r2SCAN run on orthorhombic Mg2(PO4)Cl (Pna2_1) (remark: signs depend on the cell's orientation) finished: lattice-mediated part of the Pockels coefficient r23 = -0.52 pm/V, lattice-mediated part of the Pockels coefficient r33 = 0.50 pm/V, lattice-mediated part of the Pockels coefficient r42 = -0.33 pm/V, lattice-mediated part of the Pockels coefficient r13 = -0.14 pm/V, lattice-mediated part of the Pockels coefficient r51 = -0.09 pm/V
r²SCAN with spin–orbit coupling run on wurtzite-stannite copper zinc germanium sulfide (Pmn2_1) (remark: The undoped crystal's own electrons and holes change the coefficient by 10 μV/K or more up to 10¹⁸ per cm³ at 900 K, and the second set's often at heavier doping and lower temperature too. Those values hang on the gap, and on giving electrons and holes the same relaxation time. r2SCAN usually makes a gap too narrow. HSE06 gives these bands a gap of 1.77 eV) finished: relaxation-time-normalized electrical conductivity of the undoped crystal at 600 K = 0.00062 ×10¹⁸ per Ω m s, relaxation-time-normalized electrical conductivity of the undoped crystal at 900 K = 0.021 ×10¹⁸ per Ω m s
HSE06 with spin–orbit coupling run on K2CN2 (C2/m), electrons finished: thermoelectric power at 900 K and a carrier density of 1e+18 cm⁻³ = -592 μV K⁻¹, thermoelectric power at 900 K and a carrier density of 1e+19 cm⁻³ = -394 μV K⁻¹, thermoelectric power at 900 K and a carrier density of 1e+20 cm⁻³ = -204 μV K⁻¹, thermoelectric power at 900 K and a carrier density of 1e+21 cm⁻³ = -65 μV K⁻¹
r2SCAN run on La2B3Br (P-6m2) finished: shear elastic modulus = 49.4 GPa, elastic modulus (E) = 121 GPa, transverse contraction ratio = 0.23, density = 5.67 g/cc, K = 72.4 GPa, universal anisotropy index A^U = 0.43
HSE06 run on In0.1Y0.9TaO4 (P2/c), chemically disordered alloy finished: bandgap calculated with spin–orbit coupling (SOC) = 5.60 eV
LDA+SOC run on rhombohedral HgAsP (R3m) (remark: doubtful: it includes the strain energy of another functional's geometry) finished: formation energy from the elements = 0.13 eV/atom
HSE06 run on monoclinic hafnium oxide (P2_1/c), H–vacancy complex (H_i–Va_O) (remark: the atom fills the vacancy) finished: complex binding energy for EF = Ev + Eg/2 (isolated defects minus complex) = 0.93 eV, complex binding energy for neutral defects (isolated defects minus complex) = 3.05 eV
r²SCAN+rVV10 run on Sn2NbSiS6 (P21) finished: formation energy from the elements = -0.77 eV/atom
r2SCAN run on tetragonal Lu2OsPd (P4/mmm) finished: plasma frequency = 4.01 eV, Fermi-surface rms average of vF = 6.46 ×10⁵ m/s, interconnect figure of merit ρλ = 21.6 ×10⁻¹⁶ Ω m², minimum plasma energy ħω_p = 3.42 eV, largest principal value of ωp = 4.99 eV, ρ × λ (best axis) = 13.4 ×10⁻¹⁶ Ω m²
r²SCAN+rVV10 run on triclinic C30H28Co2N6O10 (P-1), (10-1) surface, H (out of CH2) termination above 3 H (out of C2H3O), C2H2 (out of C3H3), C, 2 N (out of CoHN2), 2 C (out of C2O), CO (out of CNO), 2 H, C (out of CH), H, H, O, H, CH, a half-occupied layer of H, CN (out of CNO), C2O, CoHN2, C, C3H2 (out of C3H3) and C2H3O, from the bulk band edges finished: E_vac − E_CBM = 2.47 eV
r²SCAN+rVV10 run on tetragonal MgBeTe2 (I-42d) finished: density = 4.37 g/cc, decomposition energy ΔEd (compound minus competing phases) = 38 meV atom⁻¹, energy of cohesion = 3.38 eV/atom
MACE-MPA-0 (machine-learned potential) run on orthorhombic Ca2SiTe4 (Cmmm) finished: volume per atom = 35.1 Å3/atom